Simulation summary

* L12 Fe<sub>3</sub>Pt (space group Pm-3m): WC magnetic moment per formula unit 7.96 μB
* YCuZn2Te4 (space group R3m): r2SCAN+rVV10 magnetic moment per formula unit 0.00 μB